DFT results

TiAgZn2 (P4/mmm); r²SCAN; unit cell volume: 61.92 Å³; number of atoms in the cell: 4
MgCdZnS3 (P3m1); PBE+D3(BJ); unit cell volume: 133.3 Å³; number of formula units Z: 1